Computed values

1. Tl2Co3F8 (C2/m, #12): r²SCAN+U+rVV10 hole effective mass mh* at 5° from [100] 2.0 m_0, m*h,b 5.9 m_0, hole effective mass at 5° from the normal to the ab plane 6.2 m_0
2. Ag6TaVS8 (P-4m2, #115), mobile holes (h⁺): r²SCAN + spin-orbit coupling (remark: The undoped crystal's own electrons and holes change the coefficient by 10 μV/K or more up to 10¹⁸ per cm³ at 900 K, and the second set's often at heavier doping and lower temperature too. Those values hang on the gap, and on giving electrons and holes the same relaxation time. r2SCAN usually makes a gap too narrow. HSE06 gives these bands a gap of 1.84 eV) thermopower S with 1e+18 carriers/cm³ at 600 K 679 uV/K, thermopower S with 1e+19 carriers/cm³ at 600 K 482 uV/K, thermopower S with 1e+20 carriers/cm³ at 600 K 291 uV/K, thermopower S with 1e+21 carriers/cm³ at 600 K 120 uV/K